Calculated properties

PbNa2Se2 (P-3m1) by r2SCAN → unit cell volume 136.4 Å³, number of formula units Z 1
Cu2ZrSb (P63/mmc) by PET-OMat-S (machine-learned potential) → unit cell volume 140.1 Å³, number of atoms in the cell 8
CaMgIn2 (Fm-3m) by r²SCAN+D3(BJ) → unit cell volume 394.1 Å³, number of formula units Z 4
P2O2Br8 (P-1) by r²SCAN+D4 → unit cell volume 386.4 Å³, number of atoms in the cell 12
TaHf2AlN4 (P63mc) by r2SCAN → unit cell volume (Z = 2) 179.8 Å³, volume per atom 11.24 Å³
Nb2Fe3Ir (P63/mmc) by r2SCAN → unit cell volume 171.5 Å³, number of atoms in the cell 12
AgSrAs (I41md) by HSE06 → unit cell volume (12 atoms) 308.6 Å³
Cd8TeSe6S (F-43m) by PET-OMat-S+D3(BJ) (machine-learned potential) → unit cell volume 1854 Å³, number of atoms in the cell 64, volume per atom 28.96 Å³
Sn3Zr5 (P63/mcm) by r²SCAN+D3 → unit cell volume 358.7 Å³, number of atoms in the cell 16
AlFe2Si (P21) by r2SCAN → unit cell volume 94.88 Å³, number of formula units Z 2
GaMgYb (P-62m) by r2SCAN → unit cell volume 205.9 Å³, number of atoms in the cell 9
PbBi2O6 (P-31m) by r2SCAN → unit cell volume (9 atoms) 144.3 Å³
PtSrSi3 (I4mm) by r2SCAN → unit cell volume 184.9 Å³, number of atoms in the cell 10
CuIn2Au2Sb (R3m) by HSE03 → unit cell volume (hexagonal axes, Z = 3) 405.5 Å³
AgNi2Ti (Fm-3m) by EAM (force field) → unit cell volume 231.3 Å³, number of formula units Z 4, volume per atom 14.46 Å³
Fe4O7 (C2/c) by r²SCAN+U → unit cell volume 450.6 Å³, number of formula units Z 4, volume per atom 10.24 Å³